DFT results

HSE06 predicts that AcCs₅O₄ (C2/m) has a computed min. direct gap of 2.50 eV, a computed energy gap including spin-orbit interaction of 2.00 eV and a computed smallest direct gap including spin–orbit coupling (SOC) of 2.36 eV. HSE06 predicts that PdK₂P₂ (Cmcm) has a computed min. direct gap of 2.06 eV, a density of 3.06 g/cc and an energy relative to competing phases of -100 meV per atom. Experiment gives it a density of 3.142 g/cm³ (K2PdAs2 type, X-ray). r2SCAN+rVV10 predicts that C₆H₇ClN₄O₂ (C2/c) has a computed min. direct gap of 2.45 eV. HSE06 gives BaO₄ (P2₁/c) a computed min. direct gap of 2.34 eV. HSE06 gives 6H-perovskite Ru₂TmBa₃O₉ (remark: 4f levels left out) a computed min. direct gap of 1.67 eV. HSE06 gives YLiK₂H₆ (Fm3̄m) a computed min. direct gap of 4.15 eV and a computed energy gap including spin-orbit interaction of 3.51 eV. r2SCAN+rVV10 predicts that InBa₃Sb₃ (Cmce) has a computed min. direct gap of 0.45 eV and a computed energy gap including spin-orbit interaction of 0.29 eV. HSE06 gives Am6ReO12 (R-3) a computed min. direct gap of 0.82 eV.